Computed values

When SrP$_{2}$O$_{6}$ [Pc, monoclinic] is calculated with r2SCAN meta-GGA, the D$_{calc}$ is 3.32 g/cc, the energy relative to competing phases is 51 meV per atom and the cohesive energy per atom is 5.53 eV/atom. When SrP2O6 (amorphous) is measured, the density is 3.2 g/cm³.
We ran DFT (PBE) on MoVGaO$_{7}$ [Pm, monoclinic] and found that its D$_{calc}$ is 1.76 g/cc, its energy relative to competing phases is 36 meV per atom and its cohesive energy per atom is 5.65 eV/atom.